Simulation summary

| Crystal | System | Method | Remark | Result |
|---|---|---|---|---|
| Nb<sub>28.57</sub>O<sub>71.43</sub> glass | substitutional silver on the niobium site (Ag<sub>Nb</sub>) | HSE06 hybrid DFT | this method failed its lab check; a learned potential made the glass | site-to-site standard deviation of the ε(0/-1) transition level relative to the valence band maximum 0.42 eV; site-to-site standard deviation of the ε(-1/-2) transition level relative to the valence band maximum 0.26 eV; site-to-site standard deviation of the ε(-2/-3) transition level relative to the valence band maximum 0.13 eV; site-to-site standard deviation of the ε(-3/-4) transition level relative to the valence band maximum 0.24 eV; site-to-site standard deviation of the ε(0/-2) transition level relative to the valence band maximum 0.17 eV; site-to-site standard deviation of the ε(-1/-3) transition level relative to the valence band maximum 0.19 eV |
| a-InGaZnO4 | W-for-Ga substitution (W_Ga) | HSE06 hybrid DFT | this method failed its lab check; a learned potential made the glass | site-to-site standard deviation of the ε(+3/+2) transition level relative to the valence band maximum 0.24 eV; site-to-site standard deviation of the ε(+2/+1) transition level relative to the valence band maximum 0.71 eV |